formula & space group & functional & elastic tensor component C44 [GPa] & elastic tensor component C55 [GPa] & elastic tensor component C66 [GPa] & elastic tensor component C14 [GPa] & elastic tensor component C15 [GPa] & elastic tensor component C16 [GPa] \\
\hline
C12H19Ga & P-1 & r2SCAN+rVV10 & 6.2 & 6.3 & 6.6 & -1.0 & -0.3 & -1.2 \\